DFT results

HSE06+SOC run on LaY2TaO7 [#63], electrons in the conduction band finished: Seebeck coefficient (1e+18 cm⁻³ doping, 300 K) = -603 μV/K, Seebeck coefficient (1e+19 cm⁻³ doping, 300 K) = -407 μV/K, Seebeck coefficient (1e+20 cm⁻³ doping, 300 K) = -225 μV/K, Seebeck coefficient (1e+21 cm⁻³ doping, 300 K) = -68 μV/K
r2SCAN with HSE06 band edges run on monoclinic barium orthotitanate, potassium on the barium site (K_Ba), reduced coordinates (0.31, 0.16, 0.07), position 4e finished: zero-phonon line for electron capture in charge state 0 = 4.64 eV, reorganization energy for electron capture by the q = 0 defect = 1.28 eV, average phonon energy for electron capture in charge state 0 = 58 meV, Huang–Rhys factor S (lower bound, electron capture, q = 0) = 22.0, classical electron capture barrier ΔEb (initial charge 0) = 2.21 eV, vertical emission energy for radiative electron capture by the 0 state = 3.36 eV
r2SCAN+rVV10 run on Pb (111)/Bi2Te3 monolayer contact finished: work of adhesion W_adh for rigid separation = 0.421 J m-2, sheet-to-surface distance = 3.273 angstrom, WF of the contact = 3.835 eV, vacuum level shift on adding the 2D layer = 0.419 eV
MS-B86bl run on InGa5Se5S [#8], 2 GPa finished: calculated VBM–CBM gap = 1.21 eV
HSE run on Ba2Sr3Sb3 [#193] finished: calculated VBM–CBM gap = 0.00 eV
r²SCAN run on chalcopyrite-type NaPN2 finished: P 3p orbital occupancy per atom = 1.5, occupied P 3p band center relative to the valence band maximum = -6.48 eV, N 2p orbital occupancy per atom = 4.5, occupied N 2p band center relative to the valence band maximum = -2.82 eV
GGA-PBEsol run on ordered Ca2SeBr0.5Cl1.5 [#8] finished: calculated VBM–CBM gap = 3.16 eV
r²SCAN run on SrGeWO6(0001) surface [#149], terminated by half a plane of Sr, with 3 O beneath finished: calculated surface gap = 3.01 eV
r²SCAN run on NaCd2AlS4 [#121] finished: effective hole mass parallel to the ab plane = 1.3 m₀, mh* along c = 0.79 m₀
r²SCAN run on La6O8(O2) [C2/m] finished: volume per atom = 17.4 Å^3/atom
HSE run on Ba2H3I(10-10) surface [#164], terminated by half a plane of HI, with BaH beneath, from the bulk band edges finished: surface ionization potential (IP) = 4.93 eV
r²SCAN run on Sc3NiPd2 [#123] finished: wavelength of the dip in reflectivity = 440 nm, reflectance at the dip = 28 %